Simulation summary

At the PBEsol level, CrPO4 [Cmcm] (at 15 GPa) (remark: doubtful: two programs disagree under PBEsol) shows a theoretical energy band gap of 0.57 eV.
According to r2SCAN, Pb4PtS2Se3 [R3m, rhombohedral] has a calculated density of 8.593 g/cc, an avg. NN distance rNN of 2.881 angstrom, a lattice parameter a of 4.178 angstrom, a length of lattice vector c of 50.81 angstrom and an avg. NN distance at the Pt site (6 neighbors) of 2.636 angstrom.